PET-MAD, harmonic, at constant volume, on a structure that the potential relaxed and DFT didn't predicts that Cu5GaO3S (space group P2_1/c, no. 14) has a harmonic heat capacity at 298 K by a learned potential of 209 J/(mol K).